Computed values

Task: estimate the r2SCAN, intrinsic part, bands filled at 300 K result for NiPtGe2 in P21/m.
Answer: spin Hall conductivity in r2SCAN with the spin along its own flow 203 ħ/e S/cm and spin Hall conductivity in r2SCAN 122 ħ/e S/cm

Q: What does r2SCAN, intrinsic part, bands filled at 300 K give for Ta8WOsSb2 in P4mm?
A: The spin Hall conductivity in r2SCAN with the spin along its own flow is 302 ħ/e S/cm and the spin Hall conductivity in r2SCAN is -452 ħ/e S/cm.